r2SCAN gives Ba2Pt6GaB [R-3m] a L* of 77, a colour parameter a* of 1, a CIELAB b* (+ yellow, − blue) of 2 and a C*ab of 3.